Sc2CuC [P4/nmm] by r²SCAN → unit-cell volume (Z = 2) 120.8 Å³
trigonal YAl3In2N6 [P3m1] by GGA-PBE → unit-cell volume 132.1 Å³, number of formula units Z 1, volume per atom 11.01 Å³